Calculated properties

compound; space group; method; remark; M_tot per f.u. [μB]
ScZr₆N₈; Fm3̄m; r²SCAN; -; 0.00
CdBi₄; R3̄m; r2SCAN+rVV10; -; 0.00
Y₂BrCl₂; C2/m; r2SCAN+rVV10; -; 0.00
Fe₃Co₃Cu₄; P3m1; r2SCAN+rVV10; another spin order may be lower; 13.52